Calculated properties

Calculations on Ge2ZrSiO6 (P4/mmm) with SevenNet-l3i5 (machine-learned potential) yield a volume of the conventional unit cell (10 atoms) of 121.2 Å³. Calculations on AuTlI4 (C2/m) with rev-vdW-DF2 yield a volume of the conventional unit cell (12 atoms) of 471.1 Å³ and a volume per atom of 39.26 Å³. With DFT-r2SCAN, we obtain for ErNbSi (P4/nmm) a volume of the conventional unit cell of 121.8 Å³, a number of atoms in the cell of 6 and a volume per atom of 20.30 Å³. With PET-MAD-S 1.6 (machine-learned potential), we obtain for ordered Al₀.₇₅In₀.₂₅N (Pm-3m) a volume of the conventional unit cell (8 atoms) of 76.12 Å³.